InMg5Sn2 (space group Immm)
functional: DFT (r2SCAN)
orbital-resolved DOS at EF for In 5s (eV⁻¹ per In atom): 0.10
orbital-resolved DOS at EF for In 5p (eV⁻¹ per In atom): 0.48
orbital-resolved DOS at EF for Sn 5s (eV⁻¹ per Sn atom): 0.053
orbital-resolved DOS at EF for Sn 5p (eV⁻¹ per Sn atom): 0.41

ordered Hf0.5Zr0.5Al (space group Amm2)
functional: DFT (r2SCAN)
orbital-resolved DOS at EF for Hf 5d (eV⁻¹ per Hf atom): 0.83
orbital-resolved DOS at EF for Zr 4d (eV⁻¹ per Zr atom): 0.89
orbital-resolved DOS at EF for Al 3p (eV⁻¹ per Al atom): 0.16

B5Gd2 (space group P2_1/c)
functional: DFT (r2SCAN)
orbital-resolved DOS at EF for Gd 5d (eV⁻¹ per Gd atom): 0.33
orbital-resolved DOS at EF for Gd 4f (eV⁻¹ per Gd atom): 0.021
orbital-resolved DOS at EF for B 2p (eV⁻¹ per B atom): 0.067

C3S3Ti2Zr4 (space group C2/c)
functional: DFT (r2SCAN)
orbital-resolved DOS at EF for Zr 4d (eV⁻¹ per Zr atom): 0.30
orbital-resolved DOS at EF for Ti 3d (eV⁻¹ per Ti atom): 0.49
orbital-resolved DOS at EF for C 2p (eV⁻¹ per C atom): 0.025
orbital-resolved DOS at EF for S 3p (eV⁻¹ per S atom): 0.028